First-principles data

HgCa4SrBa2 (P4/mmm, tetragonal); DFT-r2SCAN; volumetric mass density: 3.28 g/cm3; cohesive energy of the solid: 1.98 eV atom⁻¹; electronic density of states at the Fermi level N(EF): 1.14 per eV per atom
Ba2SbH (P4/nmm, tetragonal); r2SCAN+rVV10; mean atomic volume: 32 Å³ per atom
RbOs2O6 (Fd-3m), -0.75% biaxial strain in the (001) plane; WC; calculated band-gap energy: 0.0 eV [lab value: unstrained RbOs2O6 (Fd-3m): band gap 0 eV (a metal, no gap)]
Cr2F5 (chromium(II,III) fluoride) (P-1, triclinic); r2SCAN+U; E_form: -2.9 eV atom⁻¹